First-principles data

Crystal; Space group; Theory; Mean atoms-in-molecules (AIM) basin volume for Sr [Å^3]; Mean atoms-in-molecules (AIM) basin volume for Pd [Å^3]; Mean atoms-in-molecules (AIM) basin volume for Ga [Å^3]; Mean atoms-in-molecules (AIM) basin volume for Sn [Å^3]
SrPdGaSn intermetallic; R3m; DFT (r2SCAN); 21.1; 25.0; 21.1; 32.1